Cs2RbRhF6 (R-3), +0.75% shear strain between [11-20] and [0001] by r²SCAN → directionally averaged long-wavelength refractive index 1.552